## AgAlSnTe₄ (No. 82)
r²SCAN+rVV10 and r²SCAN results
piezoelectric stress coefficient e33 maximized over crystal orientation: 0.17 C/m2
maximum d33 over all directions: 4.6 pC/N
max. shear d coefficient: 14.8 pC/N
hydrostatic piezoelectric strain coefficient (magnitude): 0.0 pC/N
highest longitudinal piezoelectric coefficient g: 43.3 mV m/N
maximum piezoelectric coupling k² for the thickness mode: 0.4 %

## Ba₂LuInSe₅ (No. 36)
r²SCAN+rVV10 and r²SCAN results
piezoelectric stress coefficient e33 maximized over crystal orientation: 0.21 C/m2
maximum d33 over all directions: 4.1 pC/N
max. shear d coefficient: 6.4 pC/N
hydrostatic piezoelectric strain coefficient (magnitude): 4.0 pC/N
highest longitudinal piezoelectric coefficient g: 35.5 mV m/N
maximum piezoelectric coupling k² for the thickness mode: 0.6 %

## TaRhGe (F-43m)
r²SCAN results
piezoelectric stress coefficient e33 maximized over crystal orientation: 0.04 C/m2
maximum d33 over all directions: 0.2 pC/N
max. shear d coefficient: 0.3 pC/N
hydrostatic piezoelectric strain coefficient (magnitude): 0.0 pC/N
highest longitudinal piezoelectric coefficient g: 0.8 mV m/N
maximum piezoelectric coupling k² for the thickness mode: 0.0 %

## Al8SbAs7 (F-43m)
r²SCAN results
piezoelectric stress coefficient e33 maximized over crystal orientation: 0.10 C/m2
maximum d33 over all directions: 0.9 pC/N
max. shear d coefficient: 1.6 pC/N
hydrostatic piezoelectric strain coefficient (magnitude): 0.0 pC/N
highest longitudinal piezoelectric coefficient g: 9.8 mV m/N
maximum piezoelectric coupling k² for the thickness mode: 0.1 %